DFT results

Calculations on NiGaBO4 [Cmcm] with r2SCAN+U yield a ∂E<sub>g</sub>/∂p of 10.5 meV/GPa, a computed change in band gap per unit volumetric strain of -2.06 eV, a computed V(∂E<sub>g</sub>^dir/∂V) of -1.84 eV, a d ln M/d ln V of 0.00 and a bulk modulus B of 196 GPa.